Computed values

[PET-OMat-S (machine-learned potential)] LaCuZn (#44): unit cell volume (Z = 4) = 255.6 Å³
[optB88-vdW] Rh2PdAl3 (#123): unit cell volume = 84.84 Å³, number of atoms in the cell = 6
[r2SCAN meta-GGA] LuB3O6 (#5): unit cell volume = 237.2 Å³, number of atoms in the cell = 20
[r²SCAN+D4] InGaAl2O6 (#146): unit cell volume (hexagonal axes) = 290.6 Å³, number of formula units Z = 3, volume per atom = 9.686 Å³
[r2SCAN meta-GGA] Fe2PdAl3 (#47): unit cell volume (Z = 1) = 78.42 Å³
[MACE-MPA-0 (machine-learned potential)] K3B2Ta3O12 (#189): unit cell volume = 270.0 Å³, number of atoms in the cell = 20
[DFT (PBEsol)] Pb3Sn3S2Se4 (#164): unit cell volume (12 atoms) = 315.4 Å³
[r2SCAN meta-GGA] Mo3InTe3 (#176): unit cell volume = 367.2 Å³, number of formula units Z = 2
[optPBE-vdW] BiSeCl (P63mc): unit cell volume = 187.2 Å³, number of atoms in the cell = 6
[DFT (PBEsol)] InAl4Sb5 (#119): unit cell volume = 603.7 Å³, number of formula units Z = 2, volume per atom = 30.18 Å³
[MACE-MPA-0 (machine-learned potential)] Hg2Mn2S3Te (#6): unit cell volume = 199.9 Å³, number of atoms in the cell = 8
[DFT (PBEsol)] BaCa2F6 (#164): unit cell volume (Z = 1) = 137.2 Å³, volume per atom = 15.25 Å³
[DFT (PBEsol)] MgZn3SeTe3 (Amm2): unit cell volume = 442.9 Å³, number of atoms in the cell = 16
[revPBE] wurtzite GaP (#186): unit cell volume (Z = 2) = 86.68 Å³
[SevenNet-0 (machine-learned potential)] Mg3HgZn3O7 (#160): unit cell volume (hexagonal axes) = 549.1 Å³, number of formula units Z = 3
[MS2] GaIn2N3 (#44): unit cell volume = 168.3 Å³, number of atoms in the cell = 12
[DFT (PBEsol)] rocksalt BaS (#225): unit cell volume (Z = 4) = 253.8 Å³
[r²SCAN+rVV10] ScCrTaO7 (#1): unit cell volume = 255.4 Å³, number of formula units Z = 2
[PBE+D3] In2GaAl2As5 (#8): unit cell volume = 513.4 Å³, number of atoms in the cell = 20
[MACE-MPA-0 (machine-learned potential)] CoPd4Sn5 (#123): unit cell volume = 185.2 Å³, number of formula units Z = 1
[r2SCAN meta-GGA] Zr2TiC2 (#12): unit cell volume = 291.2 Å³, number of atoms in the cell = 20
[DFT (PBEsol)] CaSn3PbS5 (#44): unit cell volume = 480.2 Å³, number of atoms in the cell = 20
[r²SCAN+rVV10] C11H8O3 (#15): unit cell volume (88 atoms) = 844.8 Å³, volume per atom = 9.600 Å³
[rev-vdW-DF2] GePoS (#11): unit cell volume = 151.9 Å³, number of formula units Z = 2